Computed values

MACE-MPA-0 (machine-learned potential) predicts that La4CuIn3 (No. 25) has a lowest optical phonon at the zone centre (negative if imaginary) of 21.46 cm⁻¹.
PET-MAD-S 1.6 (machine-learned potential) gives Sc2ZrN2 (No. 166) a lowest optical phonon at the zone centre (negative if imaginary) of 150.3 cm⁻¹.
PBEsol+D3(BJ)-ATM gives Sr3PBr3 (No. 221) a lowest optical phonon at the zone centre (negative if imaginary) of 20.96 cm⁻¹ and a birefringence (extraordinary less ordinary index) of 0.000.
PET-MAD-S 1.6 (machine-learned potential) gives Li2SrCaAs2 (No. 164) a lowest optical phonon at the zone centre (negative if imaginary) of 95.96 cm⁻¹.